DFT results

compound & space group & theory & remark & result \\
\hline
BaSrSnTiO₆ & Pmmm, orthorhombic & MACE-MPA-0 (machine-learned potential) & - & volume of the unit cell (10 atoms) 134.2 Å³; volume per atom 13.42 Å³ \\
BaFeSiH₆ & P-6m2, hexagonal & r2SCAN & - & volume of the unit cell 84.33 Å³; number of formula units Z 1 \\
barium manganese fluoride & Cmc2₁, orthorhombic & BLYP & - & volume of the unit cell (Z = 4) 409.9 Å³ \\
CsH2PO4 & P21/m & optB86b-vdW & - & volume of the unit cell 228.0 Å³; number of formula units Z 2 \\
dicobalt germanide & Pnma, orthorhombic & r2SCAN & - & volume of the unit cell 136.1 Å³; number of formula units Z 4 \\
LaNiRhSnP & P4/nmm & r2SCAN & - & volume of the unit cell 184.3 Å³; number of formula units Z 2 \\
ScTiMn₄ & P4/mmm, tetragonal & PET-OMat-S (machine-learned potential) & - & volume of the unit cell 79.80 Å³; number of formula units Z 1 \\
Ta₂Ru₄CoNi & P4/mmm, tetragonal & mBEEF & - & volume of the unit cell (Z = 1) 106.9 Å³ \\
Ba₂CoGeO₆ & P2₁, monoclinic & r2SCAN+U & - & volume of the unit cell (Z = 2) 339.4 Å³ \\
Ca3Ir2As4 & C2/m & r2SCAN & - & volume of the unit cell (18 atoms) 383.2 Å³ \\
MgLa₂CoCd & P4/mmm, tetragonal & AM05 & - & volume of the unit cell (5 atoms) 130.9 Å³ \\
Sc₃CuAu₂Si₃ & Amm2, orthorhombic & PBEsol & - & volume of the unit cell 293.0 Å³; number of formula units Z 2 \\
TaW₂CN₂ & Amm2, orthorhombic & r2SCAN & - & volume of the unit cell 126.5 Å³; number of atoms in the cell 12; volume per atom 10.54 Å³ \\
Co₃NiCu₂ & P-6m2, hexagonal & r2SCAN & - & volume of the unit cell 65.44 Å³; number of formula units Z 1; volume per atom 10.91 Å³ \\
ZnAl₂SeTe₃ & P1, triclinic & HISS+SOC & - & volume of the unit cell (Z = 1) 203.2 Å³ \\
Cu₂AuTe₆ & P-31m, trigonal & OFR2 & - & volume of the unit cell 214.6 Å³; number of atoms in the cell 9 \\
half-Heusler HfNiSi & - & rSCAN & - & volume of the unit cell 189.0 Å³; number of formula units Z 4 \\
TiZrCN & P4/mmm, tetragonal & r2SCAN & - & volume of the unit cell (4 atoms) 45.10 Å³; volume per atom 11.28 Å³ \\
AlBr3 & P21/c & MACE-MPA-0 (a learned potential that was trained on PBE), at its own relaxed structure and not DFT's & - & volume of the unit cell (16 atoms) 712.8 Å³ \\
cerussite (lead carbonate) & - & r2SCAN & - & volume of the unit cell 269.8 Å³; number of atoms in the cell 20 \\
RhIrGe₂ & Pmn2₁, orthorhombic & r2SCAN & - & volume of the unit cell 123.0 Å³; number of atoms in the cell 8 \\
NbNi6Cd & P4/mmm & HISS & - & volume of the unit cell 96.59 Å³; number of atoms in the cell 8 \\
barium orthosilicate & Fddd, orthorhombic & r2SCAN & - & volume of the unit cell (56 atoms) 978.7 Å³ \\
Cs2Te5 & C2/m & revTPSS & - & volume of the unit cell 600.0 Å³; number of formula units Z 2; volume per atom 42.86 Å³ \\
HgSn₄Br₈ & C2/m, monoclinic & r2SCAN+rVV10 & - & volume of the unit cell 892.3 Å³; number of formula units Z 2 \\
thallium arsenic selenide & R3m, rhombohedral & LDA & - & volume of the unit cell (hexagonal axes, 21 atoms) 552.2 Å³ \\
LiCdGaF₆ & P-31c, trigonal & r2SCAN & - & volume of the unit cell (18 atoms) 211.9 Å³ \\
Sb₂MoO₆ & Aea2, orthorhombic & PBEsol & doubtful & volume of the unit cell 496.4 Å³; number of formula units Z 4 \\
CrC & I41/amd & PBEsol & doubtful: the cell's symmetry or starting geometry may have kept it from a lower structure & volume of the unit cell (16 atoms) 123.6 Å³; volume per atom 7.727 Å³ \\
Pd₃ZrSSe₄ & P3m1, trigonal & rev-vdW-DF2 & - & volume of the unit cell (9 atoms) 174.3 Å³ \\
LuRhIr₂B₂ & Cmmm, orthorhombic & r2SCAN+rVV10 & - & volume of the unit cell (Z = 2) 155.5 Å³ \\
Zr₂NbCo₂ & Immm, orthorhombic & optPBE-vdW & - & volume of the unit cell (10 atoms) 171.0 Å³ \\